PET-OMat-S (machine-learned potential) predicts that Pt₂Ta (space group #63) (remark: doubtful) has a volume of the unit cell (12 atoms) of 197.3 Å³ and a volume per atom of 16.44 Å³. GGA-PBE predicts that Cl₂Cs₂Fe₂O₃ (space group #155) has a volume of the unit cell (hexagonal axes) of 775.4 Å³ and a number of atoms in the cell of 27. MS1 gives Au₇Pd₂ (space group #162) a volume of the unit cell (9 atoms) of 147.0 Å³. r²SCAN predicts that CuMnS2 (space group I-42d) has a volume of the unit cell of 303.0 Å³, a number of atoms in the cell of 16 and a volume per atom of 18.94 Å³. r2SCAN+D3(BJ)-ATM gives As₄MgO₈ (space group #2) a volume of the unit cell (Z = 1) of 179.8 Å³. PET-OMat-S (machine-learned potential) predicts that AsCaCu (space group #194) has a volume of the unit cell (6 atoms) of 121.1 Å³ and a volume per atom of 20.18 Å³. PET-OMat-S (machine-learned potential) gives CMoN₄Nb₄ (space group #160) a volume of the unit cell (hexagonal axes, Z = 3) of 331.0 Å³. GGA-PBEsol gives Fe₂Ni₂Pd₃Pt (space group #47) a volume of the unit cell of 104.0 Å³, a number of atoms in the cell of 8 and a volume per atom of 13.00 Å³.